Calculated properties

## In0.25Al0.4375Ga0.3125N/In0.25Al0.75N on GaN(0001)
HSE06 + spin-orbit coupling results
calculated first layer's gap: 2.881 eV
calculated second layer's gap: 3.569 eV